First-principles data

Crystal & Space group & Functional & Formation energy [eV per atom] \\
\hline
CdIrF6 & No. 148 & PBEsol & -1.71 \\
CuMg3O4 & No. 221 & r2SCAN & -2.39 \\
CaTi2Nb4N10 & P21/m & r2SCAN & -1.29 \\
C10H12Ag2N2O6S8 & No. 14 & r2SCAN+rVV10 & -0.05 \\